| formula | space group | case | theory | remark | result |
|---|---|---|---|---|---|
| ordered GaSe0.75S0.25 | Cm | - | SCAN | doubtful | electron effective mass m* 0.39 m₀ |
| SrPaMo2O8 | I-4 | - | r2SCAN+U | - | number of electrons in occupied 2p states per O atom 4.8; centre of gravity of the occupied O 2p states with respect to the top of the valence band -4.35 eV |
| celestite (SrSO4) | - | carbon atom occupying an oxygen lattice site, Wyckoff 4c, x = 0.41, y = 0.25, z = 0.91, in the chemical potential limit that most favors the defect | r2SCAN with HSE06 band edges | - | ΔE_f(q = +4) with the Fermi energy at the VBM -3.41 eV; ΔE_f(q = +2) with the Fermi energy at the VBM -0.37 eV; ΔE_f(q = +1) with the Fermi energy at the VBM 2.27 eV; ΔE_f(q = 0) with the Fermi energy at the VBM 5.09 eV; ΔE_f(q = -1) with the Fermi energy at the VBM 9.46 eV; ΔE_f(q = -2) with the Fermi energy at the VBM 14.49 eV |
| ScIrSn | P-62m | - | r2SCAN | - | Fermi-level DOS projected onto Sc 3d orbitals (per eV per Sc atom) 0.43; Fermi-level DOS projected onto Ir 5d orbitals (per eV per Ir atom) 0.41; Fermi-level DOS projected onto Sn 5s orbitals (per eV per Sn atom) 0.015; Fermi-level DOS projected onto Sn 5p orbitals (per eV per Sn atom) 0.39 |